First-principles data

| formula | symmetry | theory | result |
|---|---|---|---|
| cubic Ca₃N₂ | - | a photodiode's simulation (drift-diffusion, with HSE06's gap and AMSET on r2SCAN's bands) | photodiode f_3dB 9.07 GHz; bandwidth × quantum efficiency 9.07 GHz; saturation current density J_sat 469.4 A/cm²; QE at 355 nm 100 % |
| SrCeO₃ | Pnma | a photodiode's simulation (drift-diffusion, with HSE06's gap and AMSET on r2SCAN's bands) | photodiode f_3dB 0.73 GHz; bandwidth × quantum efficiency 0.73 GHz; saturation current density J_sat 200.5 A/cm²; QE at 193 nm 100 % |